DFT results

We ran DFT-PBEsol on HgHfF6 in R-3 and found that its computed band gap is 3.67 eV.